[DD-r2SCANH with spin-orbit coupling] cesium metaphosphate (CsPO₃) [Pnma, No. 62]: computed E_g = 9.31 eV
[HSEsol] vacancy-ordered double perovskite cesium hafnium iodide: computed E_g = 2.99 eV
[r2SCAN+rVV10] Pb₂KSbTe₄ [P6₃/mmc, No. 194]: computed E_g = 0.62 eV
[DD-RSH-CAM with spin-orbit coupling] Ag₃CsSe₂ [C2/m, No. 12]: computed E_g = 1.29 eV